First-principles data

| crystal | symmetry | theory | electron-phonon coupling strength |
|---|---|---|---|
| Ni3CoSi8 | Pm-3m | linear response in r2SCAN | 0.16 |
| TiP-type HfP | P63/mmc | linear response in r2SCAN | 0.26 |
| SmAgIn2 | I4/mmm | linear response in r2SCAN | 0.354 |